compound  method  E_form of a 5 nm particle from MLFF-relaxed slabs not re-relaxed in DFT [eV/atom]
xenotime erbium(III) phosphate  r2SCAN, with faces that a learned potential relaxed and DFT didn't  -3.226